Computed values

Compound & Space group & Functional & Result \\
\hline
sphalerite-type cadmium telluride & - & r2SCAN+rVV10 & cell volume (Z = 4) 278.4 Å³ \\
Nb$_4$AlC$_3$ MAX phase & - & revPBE & cell volume 210.7 Å³; number of atoms in the cell 16; volume per atom 13.17 Å³ \\
CaAuSb & Amm2, #38 & r2SCAN+SOC & unit cell volume (6 atoms) 156.4 Å³; volume per atom 26.07 Å³ \\
Ba2PdGa3Sn4 & P-4m2 & r²SCAN & cell volume V (Z = 1) 263.9 Å³ \\
Fe$_6$Ga$_2$B & Fm$\bar{3}$m, #225 & r²SCAN & unit cell volume 423.4 Å³; number of atoms in the cell 36; volume per atom 11.76 Å³ \\
SrIn4 & I4/mmm & r2SCAN+rVV10 & unit-cell volume (Z = 2) 286.5 Å³ \\
Mn$_2$Co$_2$PdNi$_3$ & Pmm2, #25 & WC & volume of the conventional unit cell 90.96 Å³; number of formula units Z 1 \\
Mn$_2$NiPtS$_4$O$_{16}$ & C2/m, #12 & PBEsol & cell volume V 575.1 Å³; number of formula units Z 2 \\
CuSeCl$_7$ & P1, #1 & r²SCAN & conventional cell volume 256.9 Å³; number of atoms in the cell 9 \\
Sr$_3$Ti$_2$GeO$_9$ & P$\bar{3}$m1, #164 & MACE-MPA-0 (machine-learned potential) & unit cell volume (Z = 1) 178.8 Å³ \\
In$_4$P$_3$N & Cm, #8 & r²SCAN & volume of the unit cell 366.8 Å³; number of formula units Z 2 \\
YAu$_3$ & Pmmn, #59 & r²SCAN & volume of the conventional unit cell (Z = 2) 158.6 Å³; volume per atom 19.83 Å³ \\